Formula	Symmetry	Case	Functional	Remark	Result
tetragonal Cd2SnGeP4	I-4	(001) slab, terminated by half a plane of P, with CdSn beneath, from the bulk band edges	r2SCAN	-	surface ionization energy 5.38 eV
orthorhombic TlTaSe3	Pnma	(010) slab, 3.6 Å thick film	r2SCAN	-	surface ionization energy 6.24 eV
tetragonal Rb2CdCl4	I4/mmm	(110) slab, terminated by half a plane of Cl, with Rb2CdCl2 beneath, from the bulk band edges	HSE06	-	surface ionization energy 8.01 eV
monoclinic Zn2HfTiN4	Pc	(010) slab	r2SCAN	-	surface ionization energy 4.39 eV
monoclinic Cd2Zn2TeS3	C2	(30-1) slab	r²SCAN+rVV10	-	surface ionization energy 5.95 eV
orthorhombic Ba3SrO4	Cmmm	(010) slab, BaSrO2-terminated, with Ba2O2 beneath, from the bulk band edges	r2SCAN	-	surface ionization energy 3.46 eV
tetragonal Th2N2Te	I4/mmm	(103) slab, N-terminated, with Th2Te beneath, from the bulk band edges	HSE06	-	surface ionization energy 4.57 eV
SrCaMn2O6	Pmc21	(110) surface, ending in O over half a plane of Mn and O, from the bulk band edges	r²SCAN+U	-	surface ionization energy 6.08 eV
Li5NBr2	Immm	(100) surface, ending in Li5NBr2 over Li5NBr2, from the bulk band edges	HSE06	-	surface ionization energy 4.87 eV
monoclinic KHf4Ta2N9	C2/m	(001) slab	r2SCAN	-	surface ionization energy 3.42 eV
xenotime YPO4	I41/amd	(110) surface, ending in 2 O over YP, from the bulk band edges	r2SCAN	-	surface ionization energy 8.13 eV
monoclinic Ti3O5	P2/c	(100) slab, O-terminated, with O and Ti beneath, from the bulk band edges	r²SCAN+U	-	surface ionization energy 5.05 eV
monoclinic Ag4P2S7	C2/c	(001) slab, Ag-terminated, with S beneath, from the bulk band edges	r2SCAN	-	surface ionization energy 5.96 eV
triclinic C10H13O11Pr	P-1	(111) slab, H-terminated, with H2O beneath, from the bulk band edges	HSE06	4f levels left out	surface ionization energy 7.11 eV
SrTa2O6	-	(010)-oriented film, approximately 8 Å thick, indexed in the unit cell of the ordered structure	PBEsol	-	ionization energy 6.44 eV
monoclinic HfO2	C2/m	(010) slab, 11.8 Å thick film	LDA	-	surface ionization energy 6.87 eV